First-principles data

| Formula | Space group | Functional | Remark | ΔH$_f$ [eV atom⁻¹] |
|---|---|---|---|---|
| cubic KLi$_2$P | Fm$\bar{3}$m | r2SCAN meta-GGA | - | -0.51 |
| tetragonal UV$_2$O$_6$ | P4$_2$/mnm | r²SCAN+U | - | -2.85 |
| monoclinic CoPd$_2$NiSi$_4$ | Pm | r²SCAN+rVV10 | doubtful: it includes the strain energy of another functional's geometry | -0.47 |
| tetragonal Sc$_2$RuAgC | P4/mmm | PBEsol+SOC | doubtful: it includes the strain energy of another functional's geometry | -0.42 |
| tetragonal SrCuS$_2$ | P4/nmm | r2SCAN meta-GGA | - | -1.30 |
| orthorhombic LaBiO$_2$Se | Amm2 | r2SCAN meta-GGA | - | -2.20 |
| rhombohedral BiInTe$_2$ | R$\bar{3}$m | HSEsol | - | -0.26 |
| tetragonal HfTiFe$_2$Ir$_2$Al$_2$ | P$\bar{4}$m2 | r2SCAN meta-GGA | - | -0.74 |
| CaFe4Sb12 | Im-3 | r²SCAN, corrected for spin-orbit coupling | - | -0.08 |
| MgNiNpO6 | C2/c | r²SCAN+U | - | -2.11 |
| monoclinic YNbF$_6$ | C2/m | r2SCAN meta-GGA | - | -3.69 |
| CsPb12 | I4/mmm | r2SCAN meta-GGA | - | -0.06 |
| triclinic C$_{36}$H$_{20}$F$_8$N$_4$O$_8$ | P$\bar{1}$ | r²SCAN+rVV10 | - | -0.41 |
| NbAgNi4 | F-43m | PET-OMat-S (machine-learned potential) | - | -0.14 |
| hexagonal Sr$_5$Sb$_3$Br | P6$_3$/mcm | r²SCAN+rVV10 | - | -1.52 |
| Sr2YAlTe5 | Cmc21 | r²SCAN+rVV10 | - | -1.53 |
| monoclinic RbSeO$_2$Cl | P2$_1$/m | r2SCAN meta-GGA | - | -1.30 |
| hexagonal Ca$_2$LaSi$_6$ | P6/mmm | PET-OMat-S (machine-learned potential) | - | -0.41 |
| hexagonal HoMgIn | P$\bar{6}$2m | r2SCAN meta-GGA | - | -0.50 |
| trigonal HgNpSnI$_6$ | P312 | r²SCAN+rVV10 | - | -0.74 |
| monoclinic AuGeSe$_3$ | C2/m | r²SCAN+rVV10 | - | -0.14 |
| Rh3IrCu | P-1 | r2SCAN meta-GGA | - | 0.03 |
| orthorhombic Ba$_2$MgBi$_2$ | Cmc2$_1$ | r²SCAN+rVV10 | - | -1.02 |
| orthorhombic Zn$_8$SeTe$_7$ | Pmm2 | r2SCAN meta-GGA | - | -0.59 |